Task: estimate the r2SCAN result for Nb₇TaLi₈O₂₄ [R3, #146].
Answer: specific heat at 300 K 0.607 J/(g K)